Computed values

[DFT-r2SCAN] hexagonal HfZrCTe [P-6m2, hexagonal]: electrical resistivity at 300 K = 17.4 μΩ-cm
[DFT-PBEsol] Hf4CB3 [P4/mmm]: electrical resistivity at 300 K = 9.2 μΩ-cm
[DFT-r2SCAN] hexagonal Ni3InGa2 intermetallic [P6/mmm, hexagonal]: electrical resistivity at 300 K = 9.4 μΩ-cm
[DFT-r2SCAN] hexagonal Ti2CN [P6_3/mmc, hexagonal]: electrical resistivity at 300 K = 29.3 μΩ-cm
[DFT-r2SCAN] B2 ScRh [Pm-3m, cubic]: electrical resistivity at 300 K = 3.7 μΩ-cm
[DFT-r2SCAN] orthorhombic Ir2CuZn4 intermetallic [Cmmm, orthorhombic], constrained to the Ir2AuZn4 lattice: electrical resistivity at 300 K = 7.0 μΩ-cm
[DFT-PBEsol] PtNi3Al4 [Im-3m]: electrical resistivity at 300 K = 9.7 μΩ-cm
[DFT-r2SCAN] orthorhombic Ca3Zn3Al intermetallic [Cmcm, orthorhombic]: electrical resistivity at 300 K = 33.0 μΩ-cm